Calculated properties

[r²SCAN] tetragonal rubidium palladium fluoride Rb2PdF5 [P4/mmm, #123]: energy of formation = -2.35 eV/atom
[r²SCAN] orthorhombic neodymium rhodium germanide Nd3Rh2Ge2 [Pbcm, #57]: energy of formation = -0.93 eV/atom
[r2SCAN+rVV10] monoclinic indium hafnium selenide In2HfSe3 [P2_1/m, #11]: energy of formation = -0.94 eV/atom
[r2SCAN+rVV10] monoclinic Sc2GeO5 [C2/c, #15]: energy of formation = -3.17 eV/atom